Simulation summary

| Compound | Space group | Theory | Result |
|---|---|---|---|
| Ag1 As1 Na1 Rb1 | #11 | r2SCAN+rVV10 shifted to the HSE06 gap | computed onset above band gap 0.38 eV; onset of direct absorption at 10 per μm 1.81 eV; direct absorption at 589 nm 11 per μm; efficiency of an ideal solar cell 0.5 μm thick by direct absorption 20.6 % |
| F6 Hg3 S2 Te1 | #164 | r2SCAN+rVV10 shifted to the HSE06 gap | computed onset above band gap 0.21 eV; onset of direct absorption at 10 per μm 2.70 eV; direct absorption at 589 nm 0.00 per μm; efficiency of an ideal solar cell 0.5 μm thick by direct absorption 8.2 % |
| SrAu2Br8 | I422 | r2SCAN+rVV10 shifted to the HSE06 gap | computed onset above band gap 0.19 eV; onset of direct absorption at 10 per μm 2.10 eV; direct absorption at 589 nm 10 per μm; efficiency of an ideal solar cell 0.5 μm thick by direct absorption 24.7 % |
| As1 P4 Y1 | #11 | r2SCAN shifted to the HSE06 gap | computed onset above band gap 0.52 eV; onset of direct absorption at 10 per μm 2.22 eV; direct absorption at 589 nm 7.9 per μm; efficiency of an ideal solar cell 0.5 μm thick by direct absorption 15.9 % |
| K1 Mn1 Sc1 Te3 | #63 | r2SCAN+rVV10 shifted to the HSE06 gap | computed onset above band gap 0.19 eV; onset of direct absorption at 10 per μm 2.27 eV; direct absorption at 589 nm 2.9 per μm; efficiency of an ideal solar cell 0.5 μm thick by direct absorption 19.7 % |
| Cu1 Hg1 Pa1 Te3 | #11 | r2SCAN+rVV10 shifted to the HSE06 gap | computed onset above band gap 0.07 eV; direct absorption at 589 nm 24 per μm; efficiency of an ideal solar cell 0.5 μm thick by direct absorption 27.6 % |
| Cu4 Mo5 O17 | #2 | r2SCAN shifted to the HSE06 gap | computed onset above band gap 0.10 eV; onset of direct absorption at 10 per μm 2.00 eV; direct absorption at 589 nm 18 per μm; efficiency of an ideal solar cell 0.5 μm thick by direct absorption 26.4 % |
| K3Ce2NpSe6 | C2/m | r2SCAN+rVV10 shifted to the HSE06 gap | computed onset above band gap 0.29 eV; onset of direct absorption at 10 per μm 2.93 eV; direct absorption at 589 nm 0.00 per μm; efficiency of an ideal solar cell 0.5 μm thick by direct absorption 11.3 % |
| Cl18 Cs1 Fe1 La1 Zr6 | #163 | r2SCAN+rVV10 shifted to the HSE06 gap | computed onset above band gap 0.06 eV; onset of direct absorption at 10 per μm 2.65 eV; direct absorption at 589 nm 0.00 per μm; efficiency of an ideal solar cell 0.5 μm thick by direct absorption 11.2 % |
| LuAuS2 | P63/mmc | r2SCAN+rVV10 shifted to the HSE06 gap | computed onset above band gap 1.08 eV; onset of direct absorption at 10 per μm 3.65 eV; direct absorption at 589 nm 0.00 per μm; efficiency of an ideal solar cell 0.5 μm thick by direct absorption 0.7 % |
| Gd2SnS5 | Pbam | r2SCAN shifted to the HSE06 gap | computed onset above band gap 0.38 eV; onset of direct absorption at 10 per μm 2.41 eV; direct absorption at 589 nm 3.5 per μm; efficiency of an ideal solar cell 0.5 μm thick by direct absorption 20.7 % |
| CdZn4Te5 | P3m1 | r2SCAN+rVV10 shifted to the HSE06 gap | computed onset above band gap 0.25 eV; onset of direct absorption at 10 per μm 3.29 eV; direct absorption at 589 nm 1.0 per μm; efficiency of an ideal solar cell 0.5 μm thick by direct absorption 19.8 % |